r2SCAN meta-GGA gives Hf4SnPbAs6 [#121] a D(E) averaged from about 0.4 eV below to about 0.4 eV above E_F of 0.386 states/eV per atom, a G_Hill of 43.76 GPa, a Hill Young's modulus E_H of 115.7 GPa, a stiffness matrix element C11 of 244.3 GPa, a stiffness matrix element C12 of 28.53 GPa and a stiffness matrix element C13 of 58.07 GPa. r2SCAN meta-GGA gives Fe2Co4NiPtB4 [#38] a D(E) averaged from about 0.4 eV below to about 0.4 eV above E_F of 0.543 states/eV per atom, a spin polarisation of the electronic states near the Fermi level of -55.42 %, a Γ-point frequency of the computational cell's topmost phonon branch of 544.7 1/cm and a largest atomic spin magnetic moment of 2.830 Bohr magnetons. WC predicts that a neutral Zn-on-La antisite (Zn(La)) in La2Zn3GaGe4 [#115] (30-atom supercell) has a D(E) averaged from about 0.4 eV below to about 0.4 eV above E_F of 0.307 states/eV per atom. mBEEF gives a neutral Rh self-interstitial (Rh(i)) in SrRh6SiAs3 [#187] (33-atom supercell) a D(E) averaged from about 0.4 eV below to about 0.4 eV above E_F of 0.407 states/eV per atom. r2SCAN meta-GGA predicts that Ni9Al2Si [#123] (pressurized to 6 GPa) has a D(E) averaged from about 0.4 eV below to about 0.4 eV above E_F of 0.866 states/eV per atom. GGA-PBEsol gives TiNbW2C3 [P2/m] (2 + 2 superlattice) a D(E) averaged from about 0.4 eV below to about 0.4 eV above E_F of 0.325 states/eV per atom. HISS predicts that Al at the Co position (Al(Co)) in HfCoSi [#62] (25% Al doping) has a D(E) averaged from about 0.4 eV below to about 0.4 eV above E_F of 0.269 states/eV per atom. BEEF-vdW predicts that delta-AuSn [#194] has a D(E) averaged from about 0.4 eV below to about 0.4 eV above E_F of 0.341 states/eV per atom.